Simulation summary

r2SCAN gives Nb3CrS6 (space group P6322) a total magnetic moment per formula unit of 3.02 μ_B.